formula	symmetry	theory	maximum integrated spin magnetization within an atomic sphere [Bohr magnetons]
Cr5Ga	Cmmm	DFT (r2SCAN)	2.68